{"formula": "orthorhombic C₂MgN₄Zn", "sg": "I2₁2₁2₁", "xc": "DFT-r2SCAN", "theoretical band gap [eV]": 4.15}
{"formula": "triclinic CaO₅Si₂", "xc": "DFT-r2SCAN", "isochoric specific heat at 298 K [J/(g K)]": 0.719}
{"formula": "P6₃mc ZnO(0001)A/R-3m AgScO₂(0001)", "xc": "r2SCAN+rVV10 with HSE06 band edges", "valence offset (film less substrate) [eV]": -0.294, "conduction offset (film less substrate) [eV]": -1.29}
{"formula": "ReSi/Si(110) Schottky junction, with segregated Ge", "xc": "DFT-r2SCAN", "interface energy [J/m²]": 1.26}
{"formula": "trigonal Al₃N₂Y₉", "sg": "P-3m1", "xc": "DFT-r2SCAN", "mean field temperature [K]": 22, "Curie Weiss temperature [K]": 22}
{"formula": "rhombohedral BaIn₄Pt₂Rh", "sg": "R-3m", "xc": "DFT-r2SCAN", "plasma frequency [eV]": 4.43, "rms Fermi velocity [×10⁵ m/s]": 6.12, "resistivity times mean free path [×10⁻¹⁶ Ω m²]": 17.0, "lowest plasma frequency [eV]": 2.22, "highest plasma frequency [eV]": 5.19, "resistivity times mean free path along best axis [×10⁻¹⁶ Ω m²]": 12.7}
{"formula": "gamma-copper(II) pyrovanadate", "case": "T/K = 600", "xc": "DFT-r2SCAN", "frequency below which heat is carried (50%) [cm-1]": 50, "frequency below which heat is carried (90%) [cm-1]": 303}
{"formula": "tetragonal Au₃Ba₂CuSb₄", "sg": "P-4m2", "xc": "r2SCAN+rVV10", "formation energy [eV per atom]": -0.62}
{"formula": "BaPd4Ge4", "sg": "I4/m", "xc": "DFT-r2SCAN", "volume [Å³ per atom]": 20.0}
{"formula": "monoclinic Ag₂F₆InNa", "sg": "P2₁/c", "xc": "r2SCAN shifted to the HSE06 gap", "onset of direct absorption at 1 per μm [eV]": 4.39, "theoretical onset above band gap [eV]": 0.76, "onset of direct absorption at 10 per μm [eV]": 6.73, "direct absorption at 589 nm [per μm]": 0.00, "efficiency of an ideal solar cell 0.5 μm thick by direct absorption [%]": 0.0}
{"formula": "trigonal Hg₄MgTe₅", "sg": "P3m1", "xc": "r2SCAN+rVV10", "bulk over shear modulus": 3.31, "longitudinal sound speed [km/s]": 2.88, "transverse sound speed [km/s]": 1.34, "mean sound speed [km/s]": 1.51, "Debye temperature [K]": 138, "minimum lattice thermal conductivity [W/(m K)]": 0.29}
{"formula": "Ca2ScO3", "sg": "Immm", "xc": "DFT-r2SCAN", "elastic constant (C44) [GPa]": 86.0, "elastic constant (C55) [GPa]": 110, "elastic constant (C66) [GPa]": 87.4}
{"formula": "monoclinic CeFO₄V", "sg": "C2/m", "xc": "DFT-r2SCAN", "formation energy [eV per atom]": -3.18}
{"formula": "monoclinic Ni₃O₅Ti", "sg": "Cm", "xc": "r2SCAN+U", "density [g/cm³]": 5.53}
{"formula": "tetragonal Ag₂In₂La", "sg": "I4/mmm", "xc": "DFT-r2SCAN", "field gradient Vzz (In) [×10²¹ V/m²]": -8.19, "field gradient's asymmetry (In)": 0.00, "quadrupole coupling size (In) [MHz]": 153, "highest NQR line (In) [MHz]": 25.5}
{"formula": "Rb2SrPbF6", "sg": "Fm-3m", "xc": "DFT-r2SCAN", "electrons per atom (filled shells, F 2p)": 5.7, "band centre from the valence band top (filled shells, F 2p) [eV]": -2.79}
{"formula": "monoclinic zirconium oxide", "sg": "P2₁/c", "case": "nitrogen on the oxygen site (N_O)", "xc": "PBE0", "metastable transition level above valence band (+4/+3) [eV]": 2.02, "metastable transition level above valence band (+3/+2) [eV]": 1.70, "metastable transition level above valence band (+2/+1) [eV]": 2.33, "metastable transition level above valence band (+1/0) [eV]": 2.35, "metastable transition level above valence band (0/-1) [eV]": 1.91}
{"formula": "orthorhombic Ge₂SnTa", "sg": "Pmc2₁", "xc": "PET-OMat-S (machine-learned potential)", "remark": "doubtful: it relaxed to a cell whose proportions differ from the given one's by over 8%; without LO-TO splitting", "highest zone-center phonon [cm⁻¹]": 223}
{"formula": "tetragonal AgLa₂PdSb₄", "sg": "P-4m2", "xc": "r2SCAN+rVV10", "mean Bader charge (La) [e]": 1.51, "mean Bader charge (Pd) [e]": -0.56, "mean Bader charge (Ag) [e]": -0.20, "mean Bader charge (Sb) [e]": -0.56}
{"formula": "γ-titanium aluminide", "case": "indium on the aluminum site (In_Al), site fraction 1/16", "xc": "DFT-r2SCAN", "substitution energy [eV]": 0.50}
{"formula": "orthorhombic BaN₄TiY₂", "sg": "Cmcm", "xc": "DFT-r2SCAN", "hole mass (along c) [m_e]": 0.71, "hole mass (along b) [m_e]": 1.1, "hole mass (along a) [m_e]": 1.6}
{"formula": "tetragonal Mn₃Ta₂Ti", "sg": "P4/mmm", "xc": "DFT-r2SCAN", "interband ε2 (3 eV)": 30, "interband ε2 (5 eV)": 17}
{"formula": "AgAlP2Se6", "sg": "C2", "xc": "r2SCAN+rVV10", "formation energy [eV per atom]": -0.38}
{"formula": "CaLaN4", "sg": "P4/mmm", "xc": "DFT-r2SCAN", "formation energy [eV per atom]": -0.79}
{"formula": "orthorhombic CuGa₂La₃", "sg": "Pnma", "xc": "DFT-r2SCAN", "states at the Fermi level [per eV per atom]": 0.58}
{"formula": "orthorhombic Al₂Ru₃Si", "sg": "Cmmm", "xc": "isotropic Eliashberg theory in r2SCAN", "superconducting temperature by isotropic Eliashberg theory in r2SCAN [K]": 0.0}
{"formula": "tetragonal Co₂Ga₂HfIr₂Mn", "sg": "P-4m2", "xc": "DFT-r2SCAN", "states at Fermi level with spin-orbit coupling [per eV per atom]": 0.23}
{"formula": "monoclinic zirconium selenite (Zr(SeO₃)₂)", "sg": "P2₁/c", "xc": "r2SCAN+rVV10", "shear modulus [GPa]": 19, "Young's modulus [GPa]": 50}
{"formula": "BaLu2O4", "sg": "Cmcm", "xc": "DFT-r2SCAN", "rms displacement along one axis at 298 K (Ba) [Å]": 0.078, "rms displacement along one axis at 298 K (Lu) [Å]": 0.068, "rms displacement along one axis at 298 K (O) [Å]": 0.080}
{"formula": "GaAl2As3", "sg": "Cc", "case": "As vacancy, site 4a at 0.37 0.42 0.12", "xc": "DD-RSH-CAM", "remark": "further charges may be stable", "transition level above valence band (+3/+1) [eV]": 0.35, "transition level below conduction band (+3/+1) [eV]": 1.81, "transition level above valence band (+1/-1) [eV]": 1.12, "transition level below conduction band (+1/-1) [eV]": 1.04, "transition level above valence band (-1/-2) [eV]": 1.96, "transition level below conduction band (-1/-2) [eV]": 0.20}
{"formula": "barium monoferrite (BaFe₂S₄)", "case": "(100) face, terminated by S over S and BaFe₂", "xc": "DFT-r2SCAN", "moment within spheres of topmost atoms (Fe) [μB]": 3.22}
{"formula": "Sr7SnN6", "sg": "Pbcn", "xc": "DFT-r2SCAN", "mean Bader charge (Sr) [e]": 1.39, "mean Bader charge (Sn) [e]": 1.66, "mean Bader charge (N) [e]": -1.90}